First-principles data

Formula & Space group & Functional & Result \\
\hline
Pu$_3$SeI$_7$ & P3m1 & r2SCAN+rVV10 & E$_{coh}$ per atom 3.64 eV atom⁻¹; ρ 6.11 g/cm^3; E$_{form}$ (SOC) -1.417 eV atom⁻¹ \\
BaBeGeO$_4$ & Cm & AFQMC & E$_{coh}$ per atom 5.603 eV atom⁻¹ \\
K$_2$Li$_2$PuSe$_4$ & C2/m & r2SCAN+rVV10 & E$_{coh}$ per atom 3.72 eV atom⁻¹; ρ 4.70 g/cm^3; E$_{form}$ (SOC) -1.557 eV atom⁻¹ \\
K$_3$NpSb$_2$Te$_6$ & C2/m & r2SCAN+rVV10 & E$_{coh}$ per atom 3.24 eV atom⁻¹; ρ 5.28 g/cm^3; E$_{form}$ (SOC) -0.854 eV atom⁻¹ \\
Sr$_2$AgF$_8$ & Immm & r2SCAN meta-GGA & E$_{coh}$ per atom 3.96 eV atom⁻¹; ρ 4.98 g/cm^3 \\
KBaAmO$_4$ & I4mm & r2SCAN meta-GGA & E$_{coh}$ per atom 4.99 eV atom⁻¹; ρ 6.48 g/cm^3; E$_{form}$ (SOC) -2.712 eV atom⁻¹ \\
orthorhombic La4AuN2 & Cmcm & r2SCAN meta-GGA & E$_{coh}$ per atom 5.18 eV atom⁻¹; ρ 7.77 g/cm^3; E$_{form}$ (SOC) -1.090 eV atom⁻¹ \\
GaAlPSb & R3m & AFQMC & E$_{coh}$ per atom 3.626 eV atom⁻¹ \\
BaZn & Cmcm & r2SCAN meta-GGA & E$_{coh}$ per atom 1.94 eV atom⁻¹; ρ 4.83 g/cm^3 \\
SrLa & P4/nmm & r2SCAN meta-GGA & E$_{coh}$ per atom 2.80 eV atom⁻¹; ρ 4.02 g/cm^3 \\